{"formula": "BaCuVTe3", "sg": "Cmcm", "xc": "HSE06", "calculated spin-resolved band gap (one channel) [eV]": 1.07}
{"formula": "Mn2FeSe4", "sg": "C2/m, no. 12", "xc": "HSE06", "calculated spin-resolved band gap (one channel) [eV]": 2.43}
{"formula": "Ag6TaF12", "sg": "R-3, no. 148", "xc": "HSE06", "calculated spin-resolved band gap (one channel) [eV]": 3.27}
{"formula": "GdN", "sg": "Fm-3m", "xc": "HSE06", "calculated spin-resolved band gap (one channel) [eV]": 1.79}
{"formula": "Li3CeU3Se8", "sg": "R-3m, no. 166", "xc": "HSE06", "calculated spin-resolved band gap (one channel) [eV]": 2.72}
{"formula": "Ag2Pt3O8", "sg": "C2/m", "xc": "HSE06", "calculated spin-resolved band gap (one channel) [eV]": 3.20}
{"formula": "PuBr2", "sg": "P-3m1, no. 164", "xc": "HSE06", "calculated spin-resolved band gap (one channel) [eV]": 5.12}
{"formula": "Rb2CmBr6", "sg": "P-3m1, no. 164", "xc": "HSE06", "calculated spin-resolved band gap (one channel) [eV]": 5.30}